Simulation summary

compound	symmetry	functional	result
SrSc₂Si₂	P4mm	PET-OMAD-S+D3(BJ) (machine-learned potential)	cell volume 147.4 Å³; number of atoms in the cell 5
V2Co9Ga	P4/mmm	r²SCAN	cell volume 132.4 Å³; number of formula units Z 1; volume per atom 11.03 Å³
Sr₂PtTeO₆	I4/m	MACE-MPA-0 (machine-learned potential)	cell volume 280.9 Å³; number of atoms in the cell 20
θ-CuAl2	I4/mcm	vdW-DF3-opt2	cell volume (12 atoms) 176.8 Å³
In2GaAl2P5	I-4m2	GFN1-xTB (tight binding)	cell volume 468.4 Å³; number of formula units Z 2
CoPt3Cu5	Fmm2	GGA-PBEsol	cell volume 455.7 Å³; number of formula units Z 4
Ba4PbHf5O15	P4/mmm	GGA-PBE	cell volume (Z = 1) 366.5 Å³
SiMoN₂H₄	Amm2	rev-vdW-DF2	cell volume (16 atoms) 174.8 Å³; volume per atom 10.93 Å³
Mg₄HgS₅	R3m	r2SCAN+rVV10	cell volume (hexagonal axes) 691.2 Å³; number of formula units Z 3; volume per atom 23.04 Å³
Th₃Si₂	P4/mbm	GGA-PBEsol	cell volume 247.1 Å³; number of atoms in the cell 10; volume per atom 24.71 Å³
CaF2	Fm-3m	SCAN	cell volume 159.2 Å³; number of formula units Z 4
Cd₃HgTe₄	Pm3̄m	GGA-PBEsol	cell volume 216.0 Å³; number of formula units Z 1; volume per atom 27.00 Å³